First-principles data

Formula & Symmetry & Method & BEEF-vdW uncertainty in the adsorption energy of CO [eV] \\
\hline
(001)-oriented Mo7Ta surface & Immm, no. 71 & the study of adsorption in BEEF-vdW (on RPBE's structures) & 0.21 \\